DFT results

Formula; Symmetry; Case; Theory; Remark; Result
Ca3Zn3Te2O12 garnet; -; point defect Zn_Ca; DD-RSH-CAM; -; "transition level above valence band (+2/+1) 1.10 eV; transition level below conduction band (+2/+1) 4.92 eV; transition level above valence band (+1/0) 1.71 eV; transition level below conduction band (+1/0) 4.30 eV"
BiMgVO5; P21/c; point defect Sn_Bi; r²SCAN with HSE06 band edges; further charges may be stable; "transition level above valence band (+1/-1) 2.43 eV; transition level below conduction band (+1/-1) 1.97 eV"
rock-salt SrS; Fm-3m; point defect S_i; DD-RSH-CAM; -; "transition level above valence band (+2/+1) 0.52 eV; transition level below conduction band (+2/+1) 3.75 eV; transition level above valence band (+1/0) 0.68 eV; transition level below conduction band (+1/0) 3.59 eV; transition level above valence band (0/-2) 3.94 eV; transition level below conduction band (0/-2) 0.33 eV"
Be2Te7Cl6; Pnnm; point defect H_i; DD-RSH-CAM; further charges may be stable; "transition level above valence band (+1/-1) 1.12 eV; transition level below conduction band (+1/-1) 0.95 eV"